Simulation summary

Within r²SCAN+rVV10, Y<sub>2</sub>ScTe<sub>4</sub> (C2/m, no. 12) is found to have a mean atoms-in-molecules (AIM) basin volume for Y of 16.5 Å³, a mean atoms-in-molecules (AIM) basin volume for Sc of 12.7 Å³ and a mean atoms-in-molecules (AIM) basin volume for Te of 43.9 Å³.
CaLaPS (R3m, no. 160) was studied in r²SCAN+rVV10, where its electron effective mass equals 0.38 m0.
CoIn<sub>2</sub> (P4/mmm, no. 123) was studied in r2SCAN, where its μ_0M_s equals 0.025 T and its spin polarization P at the Fermi energy equals -13 %.
Within r2SCAN, HfNiP<sub>2</sub> (P4/nmm, no. 129) is found to have an Im ε<sub>inter</sub> at ħω = 0.5 eV of 58, an Im ε<sub>inter</sub> at ħω = 0.75 eV of 51, an Im ε<sub>inter</sub> at ħω = 1 eV of 46, an Im ε<sub>inter</sub> at ħω = 1.25 eV of 36, an Im ε<sub>inter</sub> at ħω = 1.5 eV of 30 and an Im ε<sub>inter</sub> at ħω = 2 eV of 19.